{"compound": "Fr2NaTiF6", "space_group": "C2/m", "method": "r²SCAN+U", "splitting between the top valence band and the next same-spin band [eV]": 0.13}